Simulation summary

crystal & space group & system & theory & remark & result \\
\hline
rhombohedral Re$_6$Se$_7$I$_4$ & R3c, rhombohedral & V$_\text{Re}$ defect, site 18b at 0.16 0.02 0.57 & r2SCAN+rVV10 with HSE06 band edges & further charges may be stable & ZPL energy for electron capture by the 0 charge state 1.37 eV; Franck–Condon relaxation energy on electron trapping by the 0 charge state 0.14 eV; average phonon energy for electron capture in charge state 0 14 meV; classical barrier for electron capture by multiphonon emission at a center of charge 0 2.70 eV; PL peak position for radiative electron capture by the 0 charge state 1.23 eV; PL band width W(300 K) for electron capture by the 0 state 0.20 eV \\
orthorhombic BaZnF$_4$ & Cmc2$_1$, orthorhombic & O$_\text{F}$ defect, site 4a at 0 0.47 0.36 & r2SCAN with HSE06 band edges & - & ZPL energy for electron capture by the 0 charge state 4.37 eV; Franck–Condon relaxation energy on electron trapping by the 0 charge state 1.71 eV; average phonon energy for electron capture in charge state 0 37 meV; lower limit of the Huang-Rhys parameter for electron capture at q = 0 46.4; classical barrier for electron capture by multiphonon emission at a center of charge 0 1.04 eV; PL peak position for radiative electron capture by the 0 charge state 2.66 eV \\
Mg2Zn3SeS4 & I-4m2 & Mg vacancy & r2SCAN with HSE06 band edges & further charges may be stable & ZPL energy for electron capture by the -1 charge state 1.51 eV; Franck–Condon relaxation energy on electron trapping by the -1 charge state 0.41 eV; average phonon energy for electron capture in charge state -1 38 meV; lower limit of the Huang-Rhys parameter for electron capture at q = -1 10.8; classical barrier for electron capture by multiphonon emission at a center of charge -1 0.74 eV; PL peak position for radiative electron capture by the -1 charge state 1.10 eV \\
rhombohedral ZnAl$_{10}$O$_{16}$ & R3m, rhombohedral & V$_\text{Zn}$ defect & r2SCAN with HSE06 band edges & - & ZPL energy for electron capture by the -1 charge state 3.73 eV; Franck–Condon relaxation energy on electron trapping by the -1 charge state 1.31 eV; average phonon energy for electron capture in charge state -1 81 meV; lower limit of the Huang-Rhys parameter for electron capture at q = -1 16.2; classical barrier for electron capture by multiphonon emission at a center of charge -1 1.13 eV; PL peak position for radiative electron capture by the -1 charge state 2.43 eV \\
cubic MgCd$_3$Te$_4$ & P-43m, cubic & V$_\text{Mg}$ defect & r2SCAN+rVV10 with HSE06 band edges & further charges may be stable & ZPL energy for electron capture by the -1 charge state 1.12 eV; Franck–Condon relaxation energy on electron trapping by the -1 charge state 0.40 eV; average phonon energy for electron capture in charge state -1 11 meV; lower limit of the Huang-Rhys parameter for electron capture at q = -1 36.0; classical barrier for electron capture by multiphonon emission at a center of charge -1 0.32 eV; PL peak position for radiative electron capture by the -1 charge state 0.72 eV \\
monoclinic Ca$_6$Sb$_2$AsP & P2$_1$/c, monoclinic & V$_\text{Sb}$ defect & r2SCAN+rVV10 with HSE06 band edges & - & ZPL energy for electron capture by the +2 charge state 0.85 eV; Franck–Condon relaxation energy on electron trapping by the +2 charge state 0.31 eV; average phonon energy for electron capture in charge state +2 20 meV; lower limit of the Huang-Rhys parameter for electron capture at q = +2 15.8; classical barrier for electron capture by multiphonon emission at a center of charge +2 0.24 eV; PL peak position for radiative electron capture by the +2 charge state 0.54 eV \\
rock salt MgSe & - & V$_\text{Se}$ defect & r2SCAN with HSE06 band edges & further charges may be stable & ZPL for capture of a valence-band hole (initial charge state +1) 1.88 eV; relaxation energy for hole capture in charge state +1 0.70 eV; mean phonon energy ħω for hole capture at q = +1 32 meV; lower bound on the HR factor for hole capture at charge +1 21.8; ΔE$_b$ (classical, nonradiative hole capture, q = +1) 0.50 eV; PL band maximum ħω_max for radiative capture of a VBM hole in charge state +1 1.18 eV \\
SrSn(PO4)2 & C2/c & Li on Sr's site & r2SCAN with HSE06 band edges & further charges may be stable & ZPL energy for electron capture by the 0 charge state 4.17 eV; Franck–Condon relaxation energy on electron trapping by the 0 charge state 1.45 eV; average phonon energy for electron capture in charge state 0 86 meV; lower limit of the Huang-Rhys parameter for electron capture at q = 0 16.9; classical barrier for electron capture by multiphonon emission at a center of charge 0 1.27 eV; PL peak position for radiative electron capture by the 0 charge state 2.72 eV \\
monoclinic Si$_2$Se$_3$S & Cm, monoclinic & P$_\text{Si}$ defect & r2SCAN+rVV10 with HSE06 band edges & - & ZPL energy for electron capture by the +1 charge state 1.51 eV; Franck–Condon relaxation energy on electron trapping by the +1 charge state 0.42 eV; average phonon energy for electron capture in charge state +1 32 meV; lower limit of the Huang-Rhys parameter for electron capture at q = +1 13.1; classical barrier for electron capture by multiphonon emission at a center of charge +1 0.71 eV; PL peak position for radiative electron capture by the +1 charge state 1.09 eV \\
monoclinic Zr$_3$O$_3$N$_2$ & Cm, monoclinic & V$_\text{O}$ defect, site 2a at 0.9 0 0.55 & r2SCAN with HSE06 band edges & further charges may be stable & ZPL for capture of a valence-band hole (initial charge state +1) 2.19 eV \\
dmitryivanovite (CaAl$_2$O$_4$) & - & Al$_\text{Ca}$ defect, site 4e at 0.0 0.21 0.13 & r2SCAN with HSE06 band edges & - & ZPL for capture of a valence-band hole (initial charge state 0) 5.39 eV; relaxation energy for hole capture in charge state 0 1.73 eV; mean phonon energy ħω for hole capture at q = 0 62 meV; lower bound on the HR factor for hole capture at charge 0 27.8; ΔE$_b$ (classical, nonradiative hole capture, q = 0) 1.94 eV; PL band maximum ħω_max for radiative capture of a VBM hole in charge state 0 3.66 eV \\
fluorite CaF$_2$ & - & Ca$_\text{i}$ defect & DD-RSH-CAM & - & ZPL for capture of a valence-band hole (initial charge state +1) 11.75 eV; relaxation energy for hole capture in charge state +1 1.33 eV; mean phonon energy ħω for hole capture at q = +1 53 meV; lower bound on the HR factor for hole capture at charge +1 25.4; ΔE$_b$ (classical, nonradiative hole capture, q = +1) 20.32 eV; PL band maximum ħω_max for radiative capture of a VBM hole in charge state +1 10.41 eV \\